Task: estimate the DFT (r2SCAN) result for Cu4AuGa in No. 59.
Answer: plasma frequency 7.46 eV, rms Fermi velocity 9.54 ×10⁵ m/s, resistivity times mean free path 8.93 ×10⁻¹⁶ Ω m², lowest plasma frequency 7.28 eV, highest plasma frequency 7.70 eV and resistivity times mean free path along best axis 8.63 ×10⁻¹⁶ Ω m²

Task: estimate the DFT (r2SCAN) result for MgScNpO6 in No. 163.
Answer: mean Bader basin volume (Mg) 4.6 Å³, mean Bader basin volume (Sc) 8.8 Å³, mean Bader basin volume (Np) 13.0 Å³ and mean Bader basin volume (O) 13.8 Å³

Q: What does DFT (r2SCAN) give for MnFe3Al in No. 14?
A: The largest atomic moment is 3.32 μB, the magnetisation is 2.01 T, the size of the spin polarisation at Fermi level is 29 % and the lead of parallel spins over the best other order is 70 meV per magnetic atom.

Task: estimate the DFT (r2SCAN) result for NiCr2S4 in No. 12.
Answer: energy above hull 10 meV/atom, cohesive energy 4.24 eV/atom and density 4.28 g/cm³